Formula  Symmetry  Method  Remark  Formation energy [eV atom⁻¹]
TaVO$_5$  Pmc2$_1$  WC  doubtful: it includes the strain energy of another functional's geometry  -2.48
C$_{13}$H$_{15}$F$_3$N$_2$OS  P2$_1$  r2SCAN+rVV10  -  -0.27
TaNbGaC  P$\bar{6}$m2  DFT (r2SCAN)  -  -0.59
Sr$_3$LaMn$_4$O$_{12}$  P$\bar{4}$2m  r2SCAN+U  -  -2.67